{"compound": "CePuCl₆", "space_group": "P6̄", "method": "r²SCAN+U", "E_hull [meV/atom]": 1, "mass per unit volume [g cm⁻³]": 4.77}